First-principles data

[r²SCAN+rVV10] Rb3RuCl7 (P4/mbm): net spin moment = 0.00 Bohr magnetons per atom